When HgZnTe2 (space group Pmn21) is calculated with rev-vdW-DF2, the unit cell volume is 289.4 Å³ and the number of formula units Z is 2.
We ran r²SCAN+rVV10 on anti-CdCl2-type Y2C and found that its unit cell volume (hexagonal axes) is 206.5 Å³, its number of formula units Z is 3 and its volume per atom is 22.95 Å³.
When BaMgAu (space group No. 187) is calculated with BLYP, the unit cell volume is 99.34 Å³, the number of formula units Z is 1 and the volume per atom is 33.11 Å³.
We ran DFT (r2SCAN) on LiCu2Sn (space group No. 59) and found that its unit cell volume is 116.2 Å³ and its number of formula units Z is 2.
When Zn6S5Se (space group No. 156) is calculated with MACE-MPA-0 (machine-learned potential), the unit cell volume (Z = 1) is 249.3 Å³.
We ran DFT (r2SCAN) on AuZn8 (space group No. 139) and found that its unit cell volume is 262.3 Å³, its number of formula units Z is 2 and its volume per atom is 14.57 Å³.
We ran MACE-MPA-0+D3(BJ) (machine-learned potential) on MgZn4Te5 (space group No. 160) and found that its unit cell volume (hexagonal axes) is 885.9 Å³ and its number of formula units Z is 3.
We ran DFT (PBEsol) on AgNaCl2 (space group No. 166) and found that its unit cell volume (hexagonal axes) is 252.7 Å³ and its number of formula units Z is 3.
When ZrVSi2 (space group Pmn21) is calculated with DFT-LDA, the unit cell volume (8 atoms) is 118.5 Å³ and the volume per atom is 14.81 Å³.
When Hf2TiSi3O12 (space group No. 3) is calculated with MACE-MPA-0 (machine-learned potential), the unit cell volume is 288.7 Å³ and the number of formula units Z is 1.
When Li2SnN2 (space group P-3m1) is calculated with DFT (PBE), the unit cell volume (Z = 1) is 51.51 Å³ and the volume per atom is 10.30 Å³.
We ran r²SCAN+D3(BJ)-ATM+SOC on LaAg4Ga2 (space group No. 139) and found that its unit cell volume (14 atoms) is 268.0 Å³ and its volume per atom is 19.15 Å³.
We ran Tersoff (force field) on Si and found that its unit cell volume (8 atoms) is 160.3 Å³.
We ran DFT (PBEsol) on WMo2N3 (space group No. 36) and found that its unit cell volume (Z = 4) is 235.8 Å³.
We ran DFT (PBE) on NbSiC2 (space group No. 186) and found that its unit cell volume (8 atoms) is 99.36 Å³.
We ran DFT (PBEsol) on In4BP2As3 (space group R3m) and found that its unit cell volume (hexagonal axes) is 725.0 Å³ and its number of atoms in the cell is 30.
We ran DFT (r2SCAN) on Na2Pb3 (space group No. 213) and found that its unit cell volume is 573.6 Å³ and its number of formula units Z is 4.
We ran DFT (PBEsol) on Pb6Te5I2 (space group P1) and found that its unit cell volume (13 atoms) is 471.1 Å³.
When Sc18Sn4N17 (space group No. 166) is calculated with r²SCAN+rVV10, the unit cell volume (hexagonal axes) is 1529 Å³ and the number of atoms in the cell is 117.
When BaLaN (space group No. 129) is calculated with hybrid DFT (HSE06), the unit cell volume (6 atoms) is 199.2 Å³.
We ran HSEsol on HfTaNi4Si4 (space group No. 65) and found that its unit cell volume is 253.8 Å³ and its number of formula units Z is 2.
We ran DFT (r2SCAN) on LiCuH3 (space group Pm-3m) and found that its unit cell volume (Z = 1) is 37.15 Å³.
When CaAg2SiSe3S (space group No. 1) is calculated with DFT-LDA (remark: doubtful: it relaxed to a cell whose proportions differ from the given one's by over 8%), the unit cell volume (Z = 1) is 176.2 Å³.
When ordered Ge1.5Si1.5N4 (space group No. 9) is calculated with PET-MAD-S 1.6 (machine-learned potential), the unit cell volume (56 atoms) is 636.6 Å³.